DFT results

When In2O3 (space group R3m) is calculated with r2SCAN shifted to the HSE06 gap, the RI (long-wavelength limit) is 2.04, the optical permittivity ε_opt is 4.15, the 589 nm refractive index is 2.14, the zero-frequency electronic birefringence Δn(0) is 0.042, the birefringence Δn at 589 nm is 0.002 and the direct absorption edge (α = 1 μm⁻¹) is 2.53 eV. In the lab, In2O3 (Ia-3) shows a refractive index of 1.95 (at 1250 nm) and an electronic permittivity of 4.08 (single crystal).
When CrMoO4 (space group I41md, tetragonal) is calculated with r2SCAN+U shifted to the HSE06 gap, the RI (long-wavelength limit) is 2.71, the optical permittivity ε_opt is 7.32, the 589 nm refractive index is 3.14, the zero-frequency electronic birefringence Δn(0) is 0.068, the birefringence Δn at 589 nm is 0.043 and the direct absorption edge (α = 1 μm⁻¹) is 1.88 eV.
We ran r2SCAN shifted to the HSE06 gap on CaMgS2 (space group R-3m, rhombohedral) and found that its RI (long-wavelength limit) is 2.19, its optical permittivity ε_opt is 4.80, its 589 nm refractive index is 2.27, its zero-frequency electronic birefringence Δn(0) is 0.006, its birefringence Δn at 589 nm is 0.008 and its Abbe number (ν_d) is 22.
When C6H5IN2O2 (space group P-1, triclinic) is calculated with r2SCAN+rVV10 shifted to the HSE06 gap, the RI (long-wavelength limit) is 1.99, the optical permittivity ε_opt is 3.95, the 589 nm refractive index is 2.20, the zero-frequency electronic birefringence Δn(0) is 0.685, the birefringence Δn at 589 nm is 1.011 and the direct absorption edge (α = 1 μm⁻¹) is 2.38 eV.
When NaTl2SbO6 (space group R3, rhombohedral) is calculated with r2SCAN shifted to the HSE06 gap, the RI (long-wavelength limit) is 2.17, the optical permittivity ε_opt is 4.73, the 589 nm refractive index is 2.35, the zero-frequency electronic birefringence Δn(0) is 0.088, the birefringence Δn at 589 nm is 0.070 and the direct absorption edge (α = 1 μm⁻¹) is 2.37 eV.
We ran r2SCAN shifted to the HSE06 gap on AgZn3InS5 (space group P1, triclinic) and found that its RI (long-wavelength limit) is 2.35, its optical permittivity ε_opt is 5.52, its 589 nm refractive index is 2.49, its zero-frequency electronic birefringence Δn(0) is 0.015, its birefringence Δn at 589 nm is 0.014 and its direct absorption edge (α = 1 μm⁻¹) is 2.50 eV. In the lab, AgZn3InS5 (phase not stated) shows a refractive index of 2.43 (at 639 nm, along c, 298 K).
We ran r2SCAN+U shifted to the HSE06 gap on Mn2CrO4 (space group P-1) and found that its RI (long-wavelength limit) is 2.17, its optical permittivity ε_opt is 4.71, its 589 nm refractive index is 2.29, its zero-frequency electronic birefringence Δn(0) is 0.107, its birefringence Δn at 589 nm is 0.138 and its direct absorption edge (α = 1 μm⁻¹) is 2.51 eV.
We ran r2SCAN+rVV10 shifted to the HSE06 gap on K2PbI2F2 (space group I4/mmm, tetragonal) and found that its RI (long-wavelength limit) is 1.90, its optical permittivity ε_opt is 3.60, its 589 nm refractive index is 1.97, its zero-frequency electronic birefringence Δn(0) is 0.299, its birefringence Δn at 589 nm is 0.367 and its Abbe number (ν_d) is 18.
When Fr2TlVF6 (space group R-3m) is calculated with r2SCAN+U shifted to the HSE06 gap, the RI (long-wavelength limit) is 1.64, the optical permittivity ε_opt is 2.68, the 589 nm refractive index is 1.65, the Abbe number (ν_d) is 56, the direct absorption edge (α = 1 μm⁻¹) is 5.47 eV and the calculated onset energy in excess of the band gap E_g is 1.79 eV.
We ran r2SCAN+rVV10 shifted to the HSE06 gap on C4H10N8NiS2 (space group C2/c, monoclinic) and found that its RI (long-wavelength limit) is 1.87, its optical permittivity ε_opt is 3.52, its 589 nm refractive index is 1.92, its zero-frequency electronic birefringence Δn(0) is 0.430, its birefringence Δn at 589 nm is 0.472 and its Abbe number (ν_d) is 29.
We ran r2SCAN shifted to the HSE06 gap on Cd(HF)(AsF6)2 (space group P21/c, monoclinic) and found that its RI (long-wavelength limit) is 1.42, its optical permittivity ε_opt is 2.01, its 589 nm refractive index is 1.43, its zero-frequency electronic birefringence Δn(0) is 0.015, its birefringence Δn at 589 nm is 0.015 and its Abbe number (ν_d) is 91.
When NaInTeSe (space group Cc, monoclinic) is calculated with r2SCAN+rVV10 shifted to the HSE06 gap, the RI (long-wavelength limit) is 2.45, the optical permittivity ε_opt is 6.03, the 589 nm refractive index is 2.74, the zero-frequency electronic birefringence Δn(0) is 0.218, the birefringence Δn at 589 nm is 0.191 and the direct absorption edge (α = 1 μm⁻¹) is 2.29 eV.